| crystal | space group | theory | cell volume (hexagonal axes, 30 atoms) [Å³] |
|---|---|---|---|
| Al2BiScO6 | R3 | PET-OMat-S (machine-learned potential) | 321.1 |